First-principles data

Task: estimate the MACE-MPA-0 (machine-learned potential) result for BiSn$_{4}$P$_{2}$ [C2/m, #12] (remark: doubtful: it relaxed to a cell whose proportions differ from the given one's by over 8%).
Answer: volume of the conventional unit cell (Z = 2) 363.6 Å³ and volume per atom 25.97 Å³

Task: estimate the MACE-MPA-0 (machine-learned potential) result for Zn$_{3}$Hg$_{2}$Se$_{3}$Te$_{2}$ [R3m, #160].
Answer: volume of the conventional unit cell (hexagonal axes) 868.9 Å³ and number of formula units Z 3

Task: estimate the TM result for In4PAsSb2 [Amm2].
Answer: volume of the conventional unit cell 486.9 Å³ and number of formula units Z 2

Task: estimate the HSE06 result for CaSrGeS$_{4}$ [Fdd2, #43].
Answer: volume of the conventional unit cell 1476 Å³ and number of formula units Z 8

Task: estimate the MACE-MPA-0 (machine-learned potential) result for Mg5S3SeTe [R3m].
Answer: volume of the conventional unit cell (hexagonal axes) 784.2 Å³, number of formula units Z 3 and volume per atom 26.14 Å³

Q: What does r²SCAN give for MgY$_{3}$N [Pm$\bar{3}$m, #221]?
A: The volume of the conventional unit cell is 116.2 Å³ and the number of atoms in the cell is 5.

Task: estimate the PBEsol result for CoTi$_{2}$Sc [P2$_{1}$/m, #11].
Answer: volume of the conventional unit cell 131.0 Å³, number of formula units Z 2 and volume per atom 16.38 Å³

Q: What does MACE-MPA-0 (machine-learned potential) give for NbWAu8 [P4/m]?
A: The volume of the conventional unit cell (10 atoms) is 175.1 Å³.

Task: estimate the optB88-vdW result for Mo3W2Ru [P4/mmm].
Answer: volume of the conventional unit cell (Z = 1) 94.06 Å³ and volume per atom 15.68 Å³

Q: What does r2SCAN+SOC give for Ga$_{3}$Pt$_{5}$ [Pbam, #55]?
A: The volume of the conventional unit cell is 237.6 Å³, the number of atoms in the cell is 16 and the volume per atom is 14.85 Å³.

Q: What does r²SCAN give for ZnRh$_{2}$Hf [Fm$\bar{3}$m, #225]?
A: The volume of the conventional unit cell (16 atoms) is 241.5 Å³ and the volume per atom is 15.09 Å³.

Q: What does r²SCAN give for Rb$_{2}$N$_{3}$Cl [I4/mmm, #139]?
A: The volume of the conventional unit cell (12 atoms) is 284.0 Å³.